Simulation summary

- Ag6 Ca1 Si2 (P4/mmm, no. 123): DFT-PBEsol (remark: without LO-TO splitting) highest zone-center phonon frequency 428 cm⁻¹
- H1 Li1 O7 Sr1 Ta2 (Ama2, no. 40): r2SCAN shifted to the HSE06 gap refractive index at 589 nm (along a) 2.02, refractive index at 589 nm (along b) 2.02, refractive index at 589 nm (along c) 2.00
- Ba4SrH10 (R-3m): DFT-HSE06 calculated band gap 2.06 eV
- ScFeGe (P4/nmm): DFT-r2SCAN field gradient Vzz (Sc) -0.23 ×10²¹ V/m², field gradient's asymmetry (Sc) 0.00, quadrupole coupling size (Sc) 1.20 MHz, highest NQR line (Sc) 0.257 MHz, field gradient Vzz (Fe) 1.37 ×10²¹ V/m², field gradient's asymmetry (Fe) 0.10
- Y12MgCo6 (Im-3): DFT-r2SCAN states at the Fermi level 1.02 per eV per atom
- Al17 N3 O21 (P1, no. 1): DFT-r2SCAN gap slope with pressure 41.1 meV/GPa, calculated gap slope with log volume -9.13 eV, calculated least direct gap slope with log volume -9.02 eV, hydrostatic bulk modulus 222 GPa
- HfTiNbSn (P4mm): DFT-HSE06 lowest optical phonon at the zone centre (negative if imaginary) 124.0 cm⁻¹
- Ti6Ir7Al16 (Fm-3m), (110) surface, ending in Ti (out of Ti2Al2) over Ti2Ir3Al8, Ti2Al2 and 2 Al: DFT-r2SCAN work function 4.53 eV
- Rh1 Ru3 Sc4 (I4/mmm, no. 139): DFT-r2SCAN interband ε2 (0.5 eV) 34, interband ε2 (0.75 eV) 17, interband ε2 (1 eV) 8.4, interband ε2 (1.25 eV) 5.2, interband ε2 (1.5 eV) 6.0, interband ε2 (2 eV) 9.7
- O7 Sb2 Zn2 (C2/m, no. 12), +1.2% uniaxial strain along [001]: DFT-r2SCAN mean electron effective mass 0.29 electron masses
- KCuRe2O8 (P-3): DFT-r2SCAN hole mass (in the ab plane) 19 m_e
- P1 Pt1 Sn1 (P21/c, no. 14): DFT-r2SCAN volume 19.3 Å³ per atom
- Au1 Sn2 (Pnnm, no. 58), +3% biaxial strain in the (010) plane: DFT-HSE06 density of states within about 0.2 eV of the Fermi level 0.321 states/eV per atom, energy relative to the unstrained cell 14.66 meV/atom, mean in-plane stress, positive in tension 2.742 GPa
- Cs2 I6 Th1 (Fm-3m, no. 225): r2SCAN+rVV10 shifted to the HSE06 gap onset of direct absorption at 10 per μm 4.18 eV, direct absorption at 589 nm 0.00 per μm, efficiency of an ideal solar cell 0.5 μm thick by direct absorption 0.0 %
- L10 TiGa(211): DFT-r2SCAN work function 4.07 eV
- Sc4CoPd2Ag (R-3m): DFT-r2SCAN shear modulus 42.5 GPa, Young's modulus 112 GPa, Poisson ratio 0.32, density 6.50 g/cm³, hydrostatic bulk modulus 105 GPa, universal anisotropy index 0.04